Simulation summary

We ran r²SCAN on orthorhombic Sr2Si (100) (Sr-terminated, with Sr and 2 Si beneath) and found that its out-of-plane displacement of outer strontium atoms (positive away from the slab centre) is -0.36 Å.

We ran r²SCAN on half-Heusler TiFeSb (100) (terminated by a half layer of Fe, with TiSb beneath) and found that its out-of-plane displacement of outer iron atoms (positive away from the slab centre) is -0.14 Å.

We ran r²SCAN on the (101) surface of ZrMnSi (Pnma) (ending in ZrSi over Zr) and found that its out-of-plane displacement of outer silicon atoms (positive away from the slab centre) is -0.03 Å and its out-of-plane displacement of outer zirconium atoms (positive away from the slab centre) is -0.11 Å.